* AuSbSn [P3m1, no. 156]: PET-MAD-S 1.6 (machine-learned potential) lowest zone-centre optic mode frequency (negative when imaginary) 74.76 cm^-1
* DyBi2O4I [P4/mmm]: DFT (r2SCAN) (remark: 4f levels left out) calculated direct gap E<sub>g</sub>^dir 2.23 eV